DFT results

When C7H5BiMoO2 [C2/c, No. 15] is calculated with r2SCAN+rVV10, the unit-cell volume is 1604 Å³ and the number of formula units Z is 8. We ran r2SCAN on Zr2Cu3Be14 [R3m] and found that its unit-cell volume (hexagonal axes) is 569.4 Å³ and its number of formula units Z is 3.